Simulation summary

* Zr₂Fe₂RhIrAl₂ (P4̄m2): r²SCAN convex hull distance ΔE_hull 127 meV per atom, E_coh 5.69 eV/atom, density ρ 9.09 g/cm^3, formation energy with SOC -0.626 eV/atom
* C₁₃H₁₄BrCuN₃O₆ (P1̄): r2SCAN+rVV10 convex hull distance ΔE_hull 336 meV per atom, E_coh 4.74 eV/atom, density ρ 2.04 g/cm^3